Computed values

With r²SCAN+rVV10, we obtain for Y6AuBr10 (space group P-1) an E above hull of 28 meV atom⁻¹, a cohesive energy of 4.42 eV atom⁻¹, an electronic density of states at the Fermi level N(EF) of 0.32 per eV per atom, a bare Sommerfeld coefficient of 12.9 mJ/(mol K²), a calculated density of 4.90 g/cm^3 and a formation energy per atom including spin-orbit coupling of -1.801 eV atom⁻¹.